{"compound": "MgAu2", "space_group": "#63", "method": "r2SCAN", "Re ε_r at 633 nm wavelength": -18, "dielectric loss factor ε″ at 633 nm wavelength": 12}
{"compound": "MgZn2S3", "space_group": "#44", "system": "Eu_Zn defect", "method": "r²SCAN with HSE06 band edges", "(+1/0) donor level above the valence band [eV]": 1.08, "(+1/0) donor level below the conduction band [eV]": 2.62}
{"compound": "Mn3SnO8", "space_group": "P63mc", "system": "at 300 K", "method": "r²SCAN+U", "single-grain lattice thermal conductivity κ_l (a axis, 100 nm grain) [W/(m K)]": 12, "intragrain lattice thermal conductivity along b for a grain size of 100 nm [W/(m K)]": 12, "c-axis κ_ph within one 100 nm crystallite [W/(m K)]": 8.6}
{"compound": "AgCo(SeO3)2", "space_group": "#14", "method": "HSE06", "computed bandgap [eV]": 2.06}
{"compound": "Fe12CoGe3", "space_group": "#221", "method": "r2SCAN", "m(Co) [μB]": 2.07, "m(Ge) [μB]": -0.06}
{"compound": "Ba5Ti2N6", "space_group": "P-1", "method": "r2SCAN", "shortest Ti–N bond length [Å]": 1.88, "shortest Ba–N bond length [Å]": 2.61}
{"compound": "K8Sb2Se", "space_group": "#156", "method": "r2SCAN", "modulus of rigidity (G) [GPa]": 7, "Young modulus [GPa]": 18}
{"compound": "YHCl2", "space_group": "#194", "system": "uniaxial [1-100] strain of +1%", "method": "rMGGAC", "hole effective mass (harmonic mean over directions) [m₀]": 1.924}
{"compound": "indium(II) sulfide", "space_group": "#58", "system": "V_S defect", "method": "r²SCAN with HSE06 band edges", "E_ZPL (electron capture, initial charge +1) [eV]": 1.42, "reorganisation energy λ for electron capture by a centre of charge +1 [eV]": 0.82, "mean phonon energy ħω for electron capture at q = +1 [meV]": 12, "S (Huang–Rhys, lower bound) for e⁻ capture at q = +1": 69.0, "classical electron capture barrier for charge state +1 [eV]": 0.11, "luminescence peak if a centre of charge +1 captures an electron radiatively [eV]": 0.60}
{"compound": "silver metasilicate(011) surface", "space_group": "#19", "system": "Ag termination above a half layer of Ag and O", "method": "r2SCAN", "outward displacement of the outermost Ag atoms relative to the slab centre [Å]": -0.55}
{"compound": "Sr3Sn5O12(110) surface", "space_group": "#230", "method": "r2SCAN", "remark": "perhaps lowered by a distortion", "surface energy γ [J/m2]": 0.43}
{"compound": "Ti3ZnB4(001) surface", "space_group": "#47", "method": "r2SCAN", "vacuum work function [eV]": 4.20}
{"compound": "Sr6SnSiO2", "space_group": "#123", "system": "cell parameters taken from Ca6SnSiO2", "method": "r2SCAN", "bulk modulus K [GPa]": 112}
{"compound": "Cs3NiO3", "space_group": "#14", "method": "r²SCAN+U", "remark": "the magnetic order is undecided", "maximum local moment m_max [μB]": 1.84, "magnetic polarization J [T]": 0.00, "energy advantage of parallel spin alignment over the best alternative arrangement [meV per magnetic atom]": 0.0}
{"compound": "Ca2PdPt4Ge3", "space_group": "#115", "method": "r2SCAN", "450 nm reflectance [%]": 46, "550 nm reflectance [%]": 54, "633 nm reflectance [%]": 58, "650 nm reflectance [%]": 58}
{"compound": "Rh2SnP", "space_group": "#14", "method": "r2SCAN", "V_zz at the Sn nucleus [×10²¹ V/m²]": 11.1, "EFG asymmetry (Sn)": 0.90, "V_zz at the P nucleus [×10²¹ V/m²]": -3.94, "EFG asymmetry (P)": 0.44}